{"formula": "MnRuAl12", "sg": "Amm2", "xc": "r2SCAN meta-GGA", "magnetic moment per formula unit [μB]": 0.00}
{"formula": "SrPt4As6", "sg": "C2/c", "xc": "HSE06 hybrid DFT", "magnetic moment per formula unit [μB]": 0.00}
{"formula": "PdSc6Te2", "sg": "Pnma, orthorhombic", "xc": "r2SCAN meta-GGA", "remark": "the magnetic order is undecided", "total magnetic moment per formula unit [μB]": 0.33}
{"formula": "ZnBaSi2O6", "sg": "I4/m, tetragonal", "xc": "DFT (PBE)", "total spin moment [μB/formula unit]": 0.00}